Simulation summary

| Crystal | Space group | System | Functional | Remark | Result |
|---|---|---|---|---|---|
| VO2F | P1 | - | DFT (r2SCAN) | - | energy above the ground-state hull 23 meV per atom; cohesive energy per atom 5.43 eV atom⁻¹; mass density 3.46 g/cm3 |
| Ce4RuAt5 | C2/m | - | r²SCAN+rVV10 | - | hole mass along the b-axis 0.98 m0; hole effective mass along the c axis 3.5 m0; hole effective mass along a* 6.1 m0 |
| NbNiAs | Pnma | - | DFT (r2SCAN) | - | free-carrier plasma frequency 2.10 eV; √⟨v_F²⟩ 4.20 ×10⁵ m/s; interconnect figure of merit ρλ 48.1 ×10⁻¹⁶ Ω m²; lowest plasma frequency ωp 1.96 eV; ωp,max 2.16 eV; best-axis ρλ 45.9 ×10⁻¹⁶ Ω m² |
| ZrSe3 | P21/m | mobile holes (h⁺) | r²SCAN+SOC | The undoped crystal's own electrons and holes change the coefficient by 10 μV/K or more up to 10¹⁸ per cm³ at 600 K and up to 10¹⁹ at 900 K, and the second set's often at heavier doping and lower temperature too. Those values, of which some even have their sign reversed, hang on the gap, and on giving electrons and holes the same relaxation time. r2SCAN usually makes a gap too narrow. HSE06 gives these bands a gap of 0.93 eV | 300 K Seebeck coefficient when doped to 1e+18 carriers per cubic centimeter 522 uV/K; 300 K Seebeck coefficient when doped to 1e+19 carriers per cubic centimeter 326 uV/K; 300 K Seebeck coefficient when doped to 1e+20 carriers per cubic centimeter 146 uV/K; 300 K Seebeck coefficient when doped to 1e+21 carriers per cubic centimeter 37 uV/K |
| Ti7HfO16 | P1 | - | r²SCANh | - | formation energy per atom -3.41 eV atom⁻¹ |
| LaPt5 contact on CdTe(001) | - | - | r²SCAN with HSE06 band edges | this method failed its lab check | Ec − EF at the interface 0.43 eV; EF − Ev at the interface 0.81 eV |
| FeB-type CuLa | - | - | DFT (r2SCAN) | - | stiffness coefficient c44 14.6 GPa; stiffness coefficient c55 6.2 GPa; stiffness coefficient c66 19.3 GPa |
| Cu4KRbP2 | I-4m2 | - | r²SCAN+rVV10 | - | volume per atom 23.8 A^3/atom |
| CrVO3 | P1 | - | r²SCAN+U | - | Cr 3d PDOS per atom integrated over occupied states 4.1; occupied Cr 3d band center relative to the valence band maximum -3.14 eV; V 3d PDOS per atom integrated over occupied states 3.1; occupied V 3d band center relative to the valence band maximum -2.48 eV; O 2p PDOS per atom integrated over occupied states 5.0; occupied O 2p band center relative to the valence band maximum -4.63 eV |
| CuLi3B3O7 | P-1 | - | r²SCAN shifted to the HSE06 gap | - | optical absorption edge at 1 μm⁻¹ (direct transitions only) 4.54 eV; theoretical excess of the optical onset over the energy gap 0.02 eV; optical absorption edge at 10 μm⁻¹ (direct transitions only) 4.54 eV; 589 nm absorption coefficient due to k-conserving transitions 0.00 per μm; theoretical maximum power conversion efficiency of a 0.5 μm thick solar cell from direct absorption 0.0 % |
| Tc2NiO8 | C2/m | - | r²SCAN+U+rVV10 shifted to the HSE06 gap | - | refractive index for 589 nm light polarised parallel to the b-axis 2.04; n(589 nm) at 27° from c 2.23; RI at 589 nm (vibration direction 19° from a) 2.29 |
| Pbca PdSe2(001) on P63/mmc Sc2O2S(0001) | - | - | r²SCAN+rVV10 | - | separation work 0.40 J/m^2; closest atomic contact across the interface 2.96 Å; interface dipole -0.14 eV |